DFT results

With r²SCAN, we obtain for ordered Hf0.875Ti0.125O2 (space group P-1) (absolute temperature 600 K) a median free path of the heat carriers of 18 nm, a median v_g of heat-carrying phonons of 2.9 km s⁻¹ and a median relaxation time of heat-carrying phonons of 4.9 ps.
Calculations on SnY4Te4 (space group C2/m) (absolute temperature 300 K) with r²SCAN+rVV10 yield a median free path of the heat carriers of 46 nm, a median v_g of heat-carrying phonons of 1.7 km s⁻¹ and a median relaxation time of heat-carrying phonons of 24 ps.
With r²SCAN+U, we obtain for MoCrO3 (space group R-3) (absolute temperature 300 K) a median free path of the heat carriers of 150 nm, a median v_g of heat-carrying phonons of 3.8 km s⁻¹ and a median relaxation time of heat-carrying phonons of 32 ps.
With r²SCAN, we obtain for CdCuAgSiSe4 (space group I-4) (absolute temperature 300 K) a median free path of the heat carriers of 43 nm, a median v_g of heat-carrying phonons of 1.7 km s⁻¹ and a median relaxation time of heat-carrying phonons of 24 ps.